Zn3Mn3(AsO4)4 (P21/c) by r2SCAN+U => unit cell volume (Z = 2) 667.2 Å³
cubic PdLi6Br6Cl2 (Fm-3m) by DFT-r2SCAN => unit cell volume 1253 Å³, number of formula units Z 4
La4SnPbGe4 (P4/m) by DFT-r2SCAN => unit cell volume (Z = 1) 269.3 Å³
Ba2SrIn2As2P2 (Cm) by DFT-PBEsol => unit cell volume (Z = 2) 507.2 Å³, volume per atom 28.18 Å³
orthorhombic CoBaGe2 (Pnma) by DFT-PBE => unit cell volume (16 atoms) 381.3 Å³, volume per atom 23.83 Å³
cubic TaRbB6O12 (P213) by r2SCAN+rVV10 => unit cell volume (80 atoms) 1040 Å³
Pb3Zr2SnO9 (Cm) by MACE-MPA-0 (machine-learned potential) => unit cell volume (Z = 2) 449.9 Å³, volume per atom 15.00 Å³
ZrSSe (P3m1) by rVV10 => unit cell volume (Z = 1) 73.64 Å³, volume per atom 24.55 Å³
Rb2CePd3S6 (Fmmm) by r2SCAN+rVV10 => unit cell volume 2371 Å³, number of formula units Z 8
monoclinic Hf2CoLaN4 (C2/m) by DFT-r2SCAN => unit cell volume 222.6 Å³, number of formula units Z 2
monoclinic LuYSb2O8 (C2) by DFT-HSE06 => unit cell volume 292.0 Å³, number of atoms in the cell 24
rhombohedral NpNa2RbCl6 (R3) by r2SCAN+rVV10 => unit cell volume (hexagonal axes) 863.1 Å³, number of formula units Z 3